AgCu2AsS4 in I-42m, N on S's site, in the growth that favours it most | r2SCAN with HSE06 band edges | formation energy (E_F = E_g/2): 3.07 eV
Hf3N4 in C2/m, S on N's site, site 4i at 0.15 0 0.34, in the growth that favours it most | r2SCAN with HSE06 band edges (remark: further charges may be stable) | formation energy (E_F = E_g/2): 0.91 eV
trirutile Li₂GeF₆, S_F, site 8j at 0.31 0.31 0.35, in the growth that favours it most | r2SCAN with HSE06 band edges (remark: further charges may be stable) | formation energy (E_F = E_g/2): 2.88 eV
rock-salt ScN in Fm-3m, Zr on Sc's site, in the growth that favours it most | r2SCAN with HSE06 band edges (remark: further charges may be stable; Its formation energy is below zero at every Fermi level, so either the crystal takes up this defect in bulk, or a competing phase that would limit it isn't listed) | formation energy (E_F = E_g/2): -0.79 eV
MgAgAs-type ScAuSn, Snᵢ, in the growth that favours it most | r2SCAN with HSE06 band edges (remark: further charges may be stable) | formation energy (E_F = E_g/2): 3.52 eV
lutetium niobium oxide (LuNbO₄) in P2/c, No. 13, Zr_Lu, in the growth that favours it most | r2SCAN with HSE06 band edges (remark: further charges may be stable) | formation energy (E_F = E_g/2): -1.24 eV
Ag₂HgSiS₄ in I-42m, No. 121, P_Si, in the growth that favours it most | r2SCAN with HSE06 band edges | formation energy (E_F = E_g/2): 0.30 eV
Sc₂TeSe₂ in Immm, No. 71, V_Sc, in the growth that favours it most | r2SCAN+rVV10 with HSE06 band edges | formation energy (E_F = E_g/2): 1.59 eV
Y₃CuSiS₇ in P6₃, No. 173, V_Y, in the growth that favours it most | r2SCAN with HSE06 band edges (remark: further charges may be stable) | formation energy (E_F = E_g/2): 1.17 eV
IrPTe in Pbca, C on P's site, in the growth that favours it most | r2SCAN with HSE06 band edges (remark: further charges may be stable) | formation energy (E_F = E_g/2): 3.27 eV
SiAsTe3 in R-3, Te vacancy, in the growth that favours it most | r2SCAN+rVV10 with HSE06 band edges | formation energy (E_F = E_g/2): 0.62 eV
Ba3In2P4 in C2/c, Ba vacancy, site 4e at 0 0.1 0.25, in the growth that favours it most | r2SCAN+rVV10 with HSE06 band edges | formation energy (E_F = E_g/2): 1.11 eV